Crystal & Space group & Functional & Result \\
\hline
BiCo & P63/mmc, hexagonal & PET-OMAD-S (machine-learned potential) & unit cell volume 71.94 Å³; number of atoms in the cell 4 \\
body-centered cubic silver(I) phosphate & - & HSE06 & unit cell volume 222.4 Å³; number of atoms in the cell 16; volume per atom 13.90 Å³ \\
C3Si2 & Imma, orthorhombic & r2SCAN & unit cell volume 192.7 Å³; number of formula units Z 4 \\
IrKRb2F6 & Fm-3m, cubic & rev-vdW-DF2 & unit cell volume 723.8 Å³; number of formula units Z 4; volume per atom 18.09 Å³ \\
Pr2MgCrO6 & P-1 & HSE06 & unit cell volume (Z = 1) 115.2 Å³ \\
SnCd2Ti & P4/mmm, tetragonal & r2SCAN & unit cell volume (Z = 1) 80.10 Å³ \\
Hg2AgCu3Si2S8 & P1, triclinic & PBEsol & unit cell volume (16 atoms) 311.6 Å³ \\
Cs3AgBr2 & I4/mmm & HSE06 & unit cell volume 628.1 Å³; number of atoms in the cell 12 \\
Sc2InN3 & C2/m & PET-OMAD-S (machine-learned potential) & unit cell volume (24 atoms) 278.6 Å³ \\
ScGa2AlO6 & Cm & SevenNet-l3i5 (machine-learned potential) & unit cell volume 225.7 Å³; number of atoms in the cell 20 \\
Al2InN3 & Cmc21, orthorhombic & SevenNet-l3i5 (machine-learned potential) & unit cell volume 291.7 Å³; number of formula units Z 4 \\
silver bismuth disulfide & R-3m, rhombohedral & r2SCAN & unit cell volume (hexagonal axes, Z = 3) 267.0 Å³ \\
ZnSr2O3 & Pnma, orthorhombic & r²SCAN+D3(BJ)-ATM & unit cell volume 346.8 Å³; number of formula units Z 4 \\
Cu4Zr6TiSc & I4mm, tetragonal & HSE06 & unit cell volume 454.4 Å³; number of formula units Z 2 \\
ZrFe2Sn & Fm-3m & WC & unit cell volume 234.3 Å³; number of atoms in the cell 16; volume per atom 14.64 Å³ \\
Rb2SeS & P31m, trigonal & r²SCAN+rVV10 & unit cell volume 430.3 Å³; number of formula units Z 3; volume per atom 35.86 Å³ \\
Y2Sc2CSb2 & I4/mmm & r2SCAN & unit cell volume 316.5 Å³; number of formula units Z 2; volume per atom 22.61 Å³ \\
TiHfSe4 & P21, monoclinic & MS0 & unit cell volume 266.8 Å³; number of atoms in the cell 12; volume per atom 22.23 Å³ \\
PtAu2ZrO5 & P4mm & r2SCAN & unit cell volume 141.9 Å³; number of formula units Z 1 \\
Ba5Ta4O15 & P-3m1 & r²SCAN+rVV10 & unit cell volume 340.8 Å³; number of atoms in the cell 24; volume per atom 14.20 Å³ \\
zinc blende aluminium phosphide & - & rSCAN & unit cell volume (8 atoms) 163.9 Å³ \\
NiPtSi2 & Pmn21, orthorhombic & PBE & unit cell volume (8 atoms) 111.2 Å³; volume per atom 13.90 Å³ \\
AuAgCa2 & Amm2, orthorhombic & rSCAN & unit cell volume 208.1 Å³; number of formula units Z 2 \\
Pd3Ca4Si13 & P4mm, tetragonal & r2SCAN & unit cell volume 355.0 Å³; number of atoms in the cell 20 \\